Computed values

Calculations on a Bi antisite on the Se site in Bi2O2Se (space group C2/c) (at the allowed chemical potentials that minimize its formation energy) with r2SCAN+rVV10 with HSE06 band edges (remark: further charges may be stable) yield a formation energy (charge +3, Fermi level at VBM) of -2.21 eV, a formation energy (charge +1, Fermi level at VBM) of 0.10 eV, a formation energy (charge 0, Fermi level at VBM) of 1.50 eV and a formation energy (charge -1, Fermi level at VBM) of 2.56 eV.
Calculations on Ca2Rh5B4 (space group Fmmm) with DFT-r2SCAN yield an rms displacement of Ca along the a axis at 298 K of 0.098 Å, a √⟨u_b²⟩ of Ca at 298 K of 0.083 Å, a √⟨u_c²⟩ of Ca at 298 K of 0.088 Å, an rms displacement of Rh along the a axis at 298 K of 0.060 Å, a √⟨u_b²⟩ of Rh at 298 K of 0.067 Å and a √⟨u_c²⟩ of Rh at 298 K of 0.064 Å.
With DFT-r2SCAN, we obtain for La2Zn2InGa (space group P3m1) a ρλ figure of merit along the worst transport axis of 311 ×10⁻¹⁶ Ω m².
Calculations on Ca3Al2Si2 (space group Immm) with DFT-r2SCAN yield a plasma frequency of 2.6 eV, an rms Fermi velocity √⟨v_F²⟩ of 0.52 ×10⁶ m/s, an electron–phonon coupling-weighted log-average phonon energy ħω_log of 20 meV, a root-mean-square phonon energy ħω_2 weighted by electron–phonon coupling of 24 meV, a λ⟨(ħω)²⟩ of 140 meV² and an energy below which phonons contribute 50% of the EPC constant λ of 21 meV.
Calculations on HfNb3C2P2 (space group P3m1) with vdW-DF3-opt1 yield a cell volume per atom of 13.8 A^3/atom.
Calculations on KLi2LaCl6 (space group R3) with DFT-HSE06 yield a computed Eg of 6.69 eV.
Calculations on Sr4BiS2 (space group Cmcm) with r2SCAN+rVV10 yield a magnetic moment of 0.00 Bohr magnetons per atom.
Calculations on K7O2BrCl2 (space group I4/mmm) with r2SCAN+rVV10 yield a ΔE_hull of 21 meV per atom, an E_coh of 3.04 eV/atom and a crystallographic density Dx of 2.25 g/cm^3.
Calculations on Co4Pt3Mn2 (space group C2/m) (ε_biax = -3.6% in the (001) plane) with PET-OMat-S (machine-learned potential) yield a cell volume per atom of 12.6 A^3/atom.
With DFT-r2SCAN, we obtain for Be2GeSiN4 (space group I-4) (at 600 K) a lattice thermal conductivity of 36 W/(m·K), a lattice thermal conductivity κl in the absence of isotopic disorder of 39 W/(m·K), a lattice thermal conductivity including grain-boundary scattering (100 nm grains) of 20 W/(m·K), a lattice thermal diffusivity αL of 9.2 mm²/s, a constant-volume heat capacity of 3.96 MJ/(m³ K) and an anharmonic linewidth/frequency (heat-capacity-weighted, %) of 0.58.
With DFT-PBEsol, we obtain for the (100) surface of HgGeSe (space group Pmn21) (9.7 Å film) a VBM depth below vacuum of 4.74 eV.
With r2SCAN+U, we obtain for MnGa2O4 (space group I-4) (evaluated at temperature T = 300 K) a lattice thermal conductivity of 15 W/(m·K), a lattice thermal conductivity κl in the absence of isotopic disorder of 15 W/(m·K), a lattice thermal conductivity including grain-boundary scattering (100 nm grains) of 8.4 W/(m·K), a lattice thermal diffusivity αL of 6.6 mm²/s, a constant-volume heat capacity of 2.31 MJ/(m³ K) and an anharmonic linewidth/frequency (heat-capacity-weighted, %) of 1.0.